Computed values

formula	symmetry	system	theory	remark	lowest optical phonon at the zone centre (negative if imaginary) [cm⁻¹]
CsLaO<sub>2</sub>	No. 194	-	MACE-MPA-0 (machine-learned potential)	-	31.31
W<sub>5</sub>RuN<sub>6</sub>	No. 187	-	DFT (PBEsol)	-	-181.4
SrPd<sub>2</sub>SiP	No. 107	-	DFT (PBEsol)	-	101.4
HfTi<sub>2</sub>SiC<sub>4</sub>	No. 156	-	SevenNet-0 (machine-learned potential)	doubtful: it relaxed to a cell whose proportions differ from the given one's by over 8%	94.82
GeSi<sub>6</sub>C	No. 156	+0.5% biaxial strain parallel to (0001)	DFT (PBEsol)	-	62.13
BaMgAg<sub>2</sub>V<sub>2</sub>O<sub>8</sub>	No. 147	+2.25% uniaxial strain parallel to [1-100]	hybrid DFT (HSE06)	-	39.74
Pb<sub>4</sub>SnS<sub>3</sub>Se<sub>2</sub>	No. 107	-	PET-OMAD-S (machine-learned potential)	-	21.51
Ge<sub>2</sub>MnSe<sub>4</sub>	No. 166	pressure: 2 GPa	r²SCAN+rVV10	-	42.95